compound, symmetry, system, functional, result, measured
SrCaMgSbAs, Cmc21, at 600 K, r2SCAN+rVV10, lattice thermal conductivity κL 1.4 W/m·K; lattice thermal conductivity κ_pure of isotopically pure material 1.4 W/m·K; polycrystalline lattice thermal conductivity (100 nm grain size) 1.1 W/m·K; lattice thermal diffusivity 1.0 mm²/s; isochoric volumetric heat capacity 1.40 MJ/(m³ K); heat-capacity-weighted anharmonic phonon linewidth as a percentage of frequency 2.9, -
Ga4SrO7, Pmn2_1, 300 K, r2SCAN, lattice thermal conductivity κL 1.2 W/m·K; lattice thermal conductivity κ_pure of isotopically pure material 1.2 W/m·K; polycrystalline lattice thermal conductivity (100 nm grain size) 1.1 W/m·K; lattice thermal diffusivity 0.53 mm²/s; isochoric volumetric heat capacity 2.21 MJ/(m³ K); heat-capacity-weighted anharmonic phonon linewidth as a percentage of frequency 4.3, -
La2PN, P2/c, 600 K, r2SCAN, lattice thermal conductivity κL 1.7 W/m·K; lattice thermal conductivity κ_pure of isotopically pure material 1.7 W/m·K; polycrystalline lattice thermal conductivity (100 nm grain size) 1.3 W/m·K; lattice thermal diffusivity 1.0 mm²/s; isochoric volumetric heat capacity 1.65 MJ/(m³ K); heat-capacity-weighted anharmonic phonon linewidth as a percentage of frequency 5.1, -
Gd2SiO5, C2/c, at 300 K, r2SCAN, phonon thermal conductivity along the a axis 3.1 W/m·K; κ_lat (b axis) 3.1 W/m·K; c-axis lattice thermal conductivity 3.2 W/m·K, "Gd2SiO5 (monoclinic P, P21/c): thermal conductivity 3 W/(m K) (single crystal); Gd2SiO5 (monoclinic, P21/c): thermal conductivity 4.5 W/(m K) (single crystal, 303 K, undoped)"
Na2TeO4, Pbcn, 300 K, r2SCAN, phonon thermal conductivity along the a axis 1.1 W/m·K; κ_lat (b axis) 0.90 W/m·K; c-axis lattice thermal conductivity 2.2 W/m·K, -
Ca5In2Sb6, Pbam, at 600 K, r2SCAN+rVV10, phonon thermal conductivity along the a axis 0.62 W/m·K; κ_lat (b axis) 0.65 W/m·K; c-axis lattice thermal conductivity 1.0 W/m·K, -
vacancy-ordered double perovskite Cs2TeBr6, Fm-3m, at 300 K, r2SCAN+rVV10, lattice thermal conductivity κL 0.42 W/m·K; lattice thermal conductivity κ_pure of isotopically pure material 0.43 W/m·K; polycrystalline lattice thermal conductivity (100 nm grain size) 0.39 W/m·K; lattice thermal diffusivity 0.37 mm²/s; isochoric volumetric heat capacity 1.14 MJ/(m³ K); heat-capacity-weighted anharmonic phonon linewidth as a percentage of frequency 6.8, -
TlSbP2S6, P21, at 300 K, r2SCAN+rVV10, lattice thermal conductivity κL 0.56 W/m·K; lattice thermal conductivity κ_pure of isotopically pure material 0.56 W/m·K; polycrystalline lattice thermal conductivity (100 nm grain size) 0.44 W/m·K; lattice thermal diffusivity 0.38 mm²/s; isochoric volumetric heat capacity 1.49 MJ/(m³ K); heat-capacity-weighted anharmonic phonon linewidth as a percentage of frequency 3.9, -